[DFT (r2SCAN)] layered double perovskite SnCuLa2O6: mean electron effective mass = 2.50 electron masses
[DFT (r2SCAN)] AlScZnS4 [Imma], at 300 K: frequency below which heat is carried in 100 nm grains (50%) = 70 cm-1, frequency below which heat is carried in 100 nm grains (90%) = 191 cm-1